crystal  space group  system  functional  remark  result
IrP2  P21/c  Ir vacancy  r2SCAN with HSE06 band edges  further charges may be stable  emission width at 300 K (hole capture at charge -1) 0.20 eV
monoclinic Li3NbO4  P2/c  substitutional Ti on the Nb site (Ti_Nb)  r2SCAN with HSE06 band edges  further charges may be stable  emission width at 300 K (electron capture at charge 0) 0.79 eV
orthorhombic ordered BaSe0.25S0.75  Cmmm  substitutional N on the Se site (N_Se)  r2SCAN+rVV10 with HSE06 band edges  -  emission width at 300 K (hole capture at charge -1) 0.44 eV
wakefieldite (YVO4)  -  H interstitial defect (H_i)  r2SCAN with HSE06 band edges  -  emission width at 300 K (hole capture at charge 0) 0.75 eV
Mg3As2  Ia-3  O on As's site, site 24d at 0.27 0 0.25  r2SCAN with HSE06 band edges  -  emission width at 300 K (hole capture at charge 0) 0.44 eV